Computed values

HSE predicts that ordered In0.75Ga0.25P0.5Sb0.5 (Cm) (at 1 GPa) has a calculated band gap of 0.4 eV.
DD-RSH-CAM gives C20H18N4 (P-1) a calculated band gap of 4.0 eV.
HSE predicts that C16H6O8Zn2 (C2/c) has a calculated band gap of 4.0 eV.
r²SCAN+U gives BiMnSbO6 (P-31c) a calculated band gap of 1.6 eV.
HSE06+D3 predicts that SnPbS2 (Pmc2_1) has a calculated band gap of 1.1 eV. Measurements on SnPbS2 (Pnma) find an optical gap of 1.05 eV.
HSE gives the (11-20) CrMgRbF6 surface (P312) (5.2 Å film) a calculated band gap of 4.6 eV.
HSE gives In2Au (P6_3/mmc) a calculated band gap of 0.0 eV. In the lab, In2Au (Fm-3m) shows a band gap of 0 eV (a metal, no gap).
DD-r²SCANH with spin-orbit coupling predicts that TiGa4O8 (C2/m) has a calculated band gap of 5.3 eV.